Within HSE06+SOC, free holes in HgAg2GeS4 (I-42m, #121) is found to have a Seebeck coefficient at 300 K (doping 1e+18 per cm³) of 562 μV/K, a Seebeck coefficient at 300 K (doping 1e+19 per cm³) of 368 μV/K, a Seebeck coefficient at 300 K (doping 1e+20 per cm³) of 197 μV/K and a Seebeck coefficient at 300 K (doping 1e+21 per cm³) of 92 μV/K.
Negative charge carriers (e⁻) in NiP2Se6 (C2, #5) was studied in r2SCAN+SOC (remark: The undoped crystal's own electrons and holes change the coefficient by 10 μV/K or more up to 10¹⁹ per cm³ at 300 K, up to 10²⁰ at 600 K and up to 10²¹ at 900 K, and the second set's often at heavier doping and lower temperature too. Those values hang on the gap, and on giving electrons and holes the same relaxation time. r2SCAN usually makes a gap too narrow. HSE06 gives these bands a gap of 0.56 eV), where its Seebeck coefficient at 300 K (doping 1e+18 per cm³) equals -139 μV/K, its Seebeck coefficient at 300 K (doping 1e+19 per cm³) equals -411 μV/K, its Seebeck coefficient at 300 K (doping 1e+20 per cm³) equals -239 μV/K and its Seebeck coefficient at 300 K (doping 1e+21 per cm³) equals -84 μV/K.
Within r2SCAN+SOC, free holes in Ca3SiO (Imma, #74) (remark: The undoped crystal's own electrons and holes change the coefficient by 10 μV/K or more up to 10¹⁸ per cm³ at 600 K and up to 10¹⁹ at 900 K, and the second set's often at heavier doping and lower temperature too. Those values hang on the gap, and on giving electrons and holes the same relaxation time. r2SCAN usually makes a gap too narrow. HSE06 gives these bands a gap of 0.58 eV) is found to have a Seebeck coefficient at 300 K (doping 1e+18 per cm³) of 382 μV/K, a Seebeck coefficient at 300 K (doping 1e+19 per cm³) of 203 μV/K, a Seebeck coefficient at 300 K (doping 1e+20 per cm³) of 70 μV/K and a Seebeck coefficient at 300 K (doping 1e+21 per cm³) of 24 μV/K.
Negative charge carriers (e⁻) in hafnium titanium sulfide (HfTiS4) (C2/m, #12) was studied in HSE06+SOC, where its Seebeck coefficient at 300 K (doping 1e+18 per cm³) equals -576 μV/K, its Seebeck coefficient at 300 K (doping 1e+19 per cm³) equals -380 μV/K, its Seebeck coefficient at 300 K (doping 1e+20 per cm³) equals -203 μV/K and its Seebeck coefficient at 300 K (doping 1e+21 per cm³) equals -75 μV/K.